Computed values

With HSE06 with spin–orbit coupling, we obtain for ThAgPO (P4/nmm) an intrinsic electrical conductivity in the a direction divided by the relaxation time at 300 K of 0.0035 ×10¹⁸ per Ω m s, an intrinsic electrical conductivity in the a direction divided by the relaxation time at 600 K of 0.17 ×10¹⁸ per Ω m s, an intrinsic electrical conductivity in the a direction divided by the relaxation time at 900 K of 0.79 ×10¹⁸ per Ω m s, a relaxation-time-normalized electrical conductivity of the undoped crystal parallel to the c axis at 300 K of 0.00079 ×10¹⁸ per Ω m s, a relaxation-time-normalized electrical conductivity of the undoped crystal parallel to the c axis at 600 K of 0.039 ×10¹⁸ per Ω m s and a relaxation-time-normalized electrical conductivity of the undoped crystal parallel to the c axis at 900 K of 0.18 ×10¹⁸ per Ω m s.